Mn1 Mo1 Pt6 in P4/mmm was studied in r2SCAN, where its maximum ρλ over the transport axes equals 25.0 ×10⁻¹⁶ Ω m² and its spin polarization P of the electric current equals 30 %. Within r2SCAN, tetragonal WB is found to have an a-axis resistivity at 300 K of 14 uOhm cm and a ρ (I ∥ c) at 300 K of 19 uOhm cm. Measurements on WB (β, Cmcm) find a resistivity of 86 μΩ cm. Measurements on WB (β, orthorhombic Bf CrB-type, Cmcm) find a resistivity of 25 μΩ cm. Within r2SCAN with spin–orbit coupling, positive charge carriers (holes) in Cu1 Ga1 Mg2 Se4 in I-42m is found to have a Seebeck coefficient α for a doping density of 1e+18/cm³ at 300 K of 607 μV K⁻¹, a Seebeck coefficient α for a doping density of 1e+19/cm³ at 300 K of 412 μV K⁻¹, a Seebeck coefficient α for a doping density of 1e+20/cm³ at 300 K of 240 μV K⁻¹ and a Seebeck coefficient α for a doping density of 1e+21/cm³ at 300 K of 121 μV K⁻¹. Rb2MnFeH6 in P-3m1 was studied in r2SCAN, where its computed smallest valence-to-conduction band separation at the same k-point equals 1.55 eV.